Computed values

When TlCO3 (R-3, rhombohedral) is calculated with hybrid DFT (HSE06), the calculated band gap is 3.03 eV. We ran DFT (r2SCAN) on Cu2HgSiSeS3 (Cm) and found that its vibrational free energy (50 K) is 37 meV/atom, its vibrational free energy (100 K) is 32 meV/atom, its vibrational free energy (200 K) is 12 meV/atom, its vibrational free energy (298 K) is -18 meV/atom, its vibrational free energy (600 K) is -152 meV/atom and its vibrational free energy (1000 K) is -387 meV/atom. When ErPdAl (Pnma, orthorhombic) is calculated with DFT (r2SCAN), the plasma frequency is 3.70 eV, the rms Fermi velocity is 5.04 ×10⁵ m/s, the resistivity times mean free path is 19.3 ×10⁻¹⁶ Ω m², the lowest plasma frequency is 2.92 eV, the highest plasma frequency is 4.22 eV and the resistivity times mean free path along best axis is 15.5 ×10⁻¹⁶ Ω m². When CuBTeS (Cc, monoclinic) is calculated with hybrid DFT (HSE06), the lattice thermal conductivity in its best direction at 300 K by the Boltzmann equation in HSE06 is 7.50 W/(m K). When WB2 on InGaAs2(001) is calculated with DFT (r2SCAN), the interface energy is 1.87 J/m². When HfNi2Si3 (I4/mmm, tetragonal) is calculated with DFT (r2SCAN), the shear modulus is 104 GPa and the Young's modulus is 261 GPa. We ran r²SCAN+U on CsCuO (I41/acd) and found that its bulk modulus is 26 GPa. When Am2GeMoO8 (I-4, tetragonal) is calculated with hybrid DFT (HSE06), the calculated least direct gap is 2.49 eV. We ran r²SCAN with HSE06 band edges on a lithium-for-calcium substitution in orthorhombic calcium zirconate and found that its emission width at 300 K (electron capture at charge 0) is 0.68 eV. We ran DFT (r2SCAN) on Rb3VO3S (P21/m, monoclinic) and found that its volume is 22.9 Å³ per atom. We ran DFT (r2SCAN) on Ba3Ga2Ge2 (C2/m, monoclinic) and found that its interband ε2 (0.5 eV) is 23, its interband ε2 (0.75 eV) is 21, its interband ε2 (1 eV) is 14, its interband ε2 (1.25 eV) is 11, its interband ε2 (1.5 eV) is 12 and its interband ε2 (2 eV) is 13. When Hg3SnTe2F6 (C2/m) is calculated with r²SCAN+rVV10, the formation energy is -1.73 eV per atom. We ran DFT (PBEsol) on MgTiN2 (R-3m) and found that its volume is 9.7 Å³ per atom. When TiNbSnB (P-6m2) is calculated with DFT (r2SCAN), the states at the Fermi level per eV per atom of its element (Ti 3d) is 0.63, the states at the Fermi level per eV per atom of its element (Nb 4d) is 0.49, the states at the Fermi level per eV per atom of its element (Sn 5s) is 0.013, the states at the Fermi level per eV per atom of its element (Sn 5p) is 0.15 and the states at the Fermi level per eV per atom of its element (B 2p) is 0.048. We ran DFT (r2SCAN) on Pb6SSe5 (C2/m, monoclinic) ((100) in-plane biaxial strain of -0.5%) and found that its volume is 28.9 Å³ per atom. When the Be2Y2O5/4H-SiC interface is calculated with r²SCAN with hybrid band edges (remark: a learned potential made the glass), the hole barrier is 2.46 eV. We ran r²SCAN+U on CoMnGaO4 (P4122) and found that its volume is 10.6 Å³ per atom. We ran DFT (r2SCAN) on Cu2FeGaS4 (P2221, orthorhombic) and found that its formation energy is -0.62 eV per atom. When Ag2BeSnSe4 (I-4, tetragonal) is calculated with r²SCAN+rVV10, the density is 5.68 g/cm³, the energy above competing phases is 15 meV/atom and the cohesive energy is 3.50 eV/atom. We ran DFT (r2SCAN) on the neutral calcium vacancy in CaSeO4 (calcium selenate) (Cmce, orthorhombic) (calcium-rich environment) and found that its unrelaxed formation energy is 12.91 eV and its change of net moment is 2 μB. We ran r²SCAN+U+rVV10 on Mn2WO7 (P-1, triclinic) and found that its volume is 10.0 Å³ per atom. We ran DFT (r2SCAN) on the neutral arsenic vacancy in InAl3As4 (P-43m, cubic) (arsenic-rich environment) and found that its unrelaxed formation energy is 4.63 eV and its change of net moment is 1 μB. When SrNb4O6 (P4/mmm) (at 300 K) is calculated with DFT (r2SCAN) (remark: metallic, and in good metals electrons carry most of the heat; the lattice part leaves out scattering by electrons, so may be too high), the electronic thermal conductivity by Wiedemann Franz at 300 K is 19 W/(m K), the lattice thermal conductivity is 5.3 W/(m K), the isotopically pure lattice thermal conductivity is 5.3 W/(m K), the lattice thermal conductivity in 100 nm grains is 4.6 W/(m K), the lattice thermal diffusivity is 2.0 mm²/s, the isochoric heat capacity is 2.60 MJ/(m³ K) and the heat capacity weighted anharmonic linewidth percent of frequency is 2.8. When SrSnO3(010)/Ba3TiS5(001) is calculated with r²SCAN+rVV10, the work of separation is 1.28 J/m², the shortest distance across is 2.32 Å and the interface dipole is 0.625 eV. When SrCaAgAu (Amm2, orthorhombic) is calculated with DFT (r2SCAN), the plasma frequency is 4.42 eV, the rms Fermi velocity is 5.77 ×10⁵ m/s, the resistivity times mean free path is 16.3 ×10⁻¹⁶ Ω m², the lowest plasma frequency is 3.90 eV, the highest plasma frequency is 5.24 eV and the resistivity times mean free path along best axis is 12.7 ×10⁻¹⁶ Ω m². We ran DFT (r2SCAN) on the neutral palladium vacancy in milotaite (PdSbSe) (palladium-rich environment) and found that its unrelaxed formation energy is 1.67 eV and its change of net moment is 0.0 μB. When Li3N (P6/mmm) is calculated with G0W0 from r²SCAN, the least direct gap by G0W0 from r2SCAN is 2.50 eV and the excess of the least direct gap over the band gap by G0W0 from r2SCAN is 0.20 eV. We ran DFT (r2SCAN) on bixbyite scandia (for T = 300 K) and found that its median free path (heat carriers) is 75 nm, its median speed (heat carriers) is 4.4 km/s and its median lifetime (heat carriers) is 14 ps. When RbK3(TeO3)2 (P321) is calculated with r²SCAN shifted to the HSE06 gap, the refractive index at 589 nm (across c) is 1.77 and the refractive index at 589 nm (along c) is 1.67. When RbCaZnF6 (Imma, orthorhombic) is calculated with DFT (r2SCAN), the formation energy is -2.96 eV per atom. We ran DFT (r2SCAN) on CsKTl2F4 (P2/m, monoclinic) and found that its electron mass (along b) is 0.39 m_e, its electron mass (at 16° from a) is 0.65 m_e and its electron mass (at 16° from the normal to the ab plane) is 1.5 m_e. We ran DFT (r2SCAN) on a (010) film of Sc5HfZn6 (about 14 Å thick ({110} on the underlying cubic axes)) and found that its density of states within about 0.2 eV of the Fermi level is 0.979 states/eV per atom.